Simulation summary

r2SCAN+rVV10 run on trigonal CdB2O3F2 in P31m finished: volume of the unit cell = 72.57 Å³, number of formula units Z = 1, volume per atom = 9.071 Å³
DFT (r2SCAN) run on orthorhombic AlCuAu2Te4 in Aem2 finished: volume of the unit cell = 915.2 Å³, number of formula units Z = 4
LAK run on monoclinic Zr3NbSi2Ge2 in Pm finished: volume of the unit cell = 145.1 Å³, number of atoms in the cell = 8
PET-MAD-S 1.6+D3(BJ) (machine-learned potential) run on InSe in C2/m finished: volume of the unit cell (8 atoms) = 215.5 Å³